At the r2SCAN meta-GGA level, monoclinic Hf2Te (C2/m) shows a density of states at the Fermi level of 0.59 per eV per atom.
At the r2SCAN meta-GGA level, tetragonal ZrAu5Zn4 (P4/mmm) shows a density of states at the Fermi level of 0.30 per eV per atom.
At the r2SCAN meta-GGA level, tetragonal Ba4PtAs (I4/mcm) shows a density of states at the Fermi level of 0.56 per eV per atom.
According to r2SCAN meta-GGA, orthorhombic ScNi5Zn7 (Imm2) has a density of states at the Fermi level of 0.45 per eV per atom.
According to r2SCAN meta-GGA, Sr2CuZn3 (Fmmm) has a density of states at the Fermi level of 0.66 per eV per atom.
At the r2SCAN meta-GGA level, monoclinic TiNb4Al (P21/m) shows a density of states at the Fermi level of 1.00 per eV per atom.
At the r2SCAN+rVV10 level, Ba2ScBi2 (Ibam) shows a density of states at the Fermi level of 0.26 per eV per atom.
At the r2SCAN meta-GGA level, SrRuPdSn2 (P4/nmm) shows a density of states at the Fermi level of 0.54 per eV per atom.
According to r2SCAN meta-GGA, tetragonal W2Ru5AlB2 (P4/mbm) has a density of states at the Fermi level of 0.21 per eV per atom.
At the r2SCAN+U level, orthorhombic Zn5MnO4(BO3)2 (Pmc21) shows a density of states at the Fermi level of 0.11 per eV per atom.
According to r2SCAN meta-GGA, Ba6IrPt2 (R-3) has a density of states at the Fermi level of 0.69 per eV per atom.
At the r2SCAN meta-GGA level, hexagonal ScCuZn (P-6m2) shows a density of states at the Fermi level of 0.57 per eV per atom.
According to r2SCAN meta-GGA, tetragonal La2Rh4Sn3Sb (P-4m2) has a density of states at the Fermi level of 0.55 per eV per atom.
According to r2SCAN meta-GGA, orthorhombic Cu14ZnGe (Amm2) has a density of states at the Fermi level of 0.32 per eV per atom.
According to r2SCAN+rVV10, Ba2SbTe5 (I4mm) has a density of states at the Fermi level of 0.25 per eV per atom.
At the r2SCAN meta-GGA level, Sc2CrB6 (Pbam) shows a density of states at the Fermi level of 0.19 per eV per atom.
According to r2SCAN meta-GGA, cubic Ti6Be23 (Fm-3m) has a density of states at the Fermi level of 0.29 per eV per atom.
At the r2SCAN+rVV10 level, tetragonal Sr2IrN (P4/mmm) shows a density of states at the Fermi level of 0.53 per eV per atom.
According to r2SCAN meta-GGA, NbW4 (C2/m) has a density of states at the Fermi level of 0.37 per eV per atom.
According to r2SCAN+rVV10, rhombohedral ordered Hg0.5Cd0.5Te0.5Se0.5 (R3m) has a density of states at the Fermi level of 0.003 per eV per atom.
At the r2SCAN meta-GGA level, CaAg4As2 (R-3m) shows a density of states at the Fermi level of 0.090 per eV per atom.
At the r2SCAN meta-GGA level, hexagonal Y2MnAl3 (P63/mmc) shows a density of states at the Fermi level of 0.58 per eV per atom.
At the r2SCAN meta-GGA level, Ti2Nb4Si3C3 (C2/c) shows a density of states at the Fermi level of 0.46 per eV per atom.
According to r2SCAN meta-GGA, ScMgAu4 (C2/m) has a density of states at the Fermi level of 0.40 per eV per atom.
According to r2SCAN meta-GGA, tetragonal ordered Hf0.5Ti1.5Sb (I4mm) has a density of states at the Fermi level of 0.67 per eV per atom.
According to r2SCAN meta-GGA, rhombohedral Li3Ir2Ga3 (R3m) has a density of states at the Fermi level of 0.30 per eV per atom.
According to r2SCAN meta-GGA, SrPtAgGa2 (P4/nmm) has a density of states at the Fermi level of 0.48 per eV per atom.
According to r2SCAN meta-GGA, tetragonal Zr5Zn4Al (P4/mmm) has a density of states at the Fermi level of 0.44 per eV per atom.
According to r2SCAN meta-GGA, orthorhombic Ni2S (Cmc21) has a density of states at the Fermi level of 0.56 per eV per atom.
According to r2SCAN meta-GGA, cubic MgZrRh2 (Fm-3m) has a density of states at the Fermi level of 0.23 per eV per atom.
At the r2SCAN meta-GGA level, orthorhombic SrAgSn2 (Cmcm) shows a density of states at the Fermi level of 0.31 per eV per atom.
At the r2SCAN meta-GGA level, monoclinic CaAu11Al (C2/m) shows a density of states at the Fermi level of 0.27 per eV per atom.